DFT results

HSE06 + spin-orbit coupling predicts that C7 Y4 (P2$_{1}$/c) has a conductivity-to-relaxation-time ratio (undoped, most conductive direction, 600 K) of 8.5e-05 ×10¹⁸ per Ω m s, a conductivity-to-relaxation-time ratio (undoped, most conductive direction, 900 K) of 0.0080 ×10¹⁸ per Ω m s, an undoped electrical conductivity over relaxation time along the second principal axis at 600 K of 6.6e-05 ×10¹⁸ per Ω m s, an undoped electrical conductivity over relaxation time along the second principal axis at 900 K of 0.0053 ×10¹⁸ per Ω m s, an undoped conductivity-to-relaxation-time ratio in the third most conductive principal direction at 600 K of 5.6e-05 ×10¹⁸ per Ω m s and an undoped conductivity-to-relaxation-time ratio in the third most conductive principal direction at 900 K of 0.0046 ×10¹⁸ per Ω m s.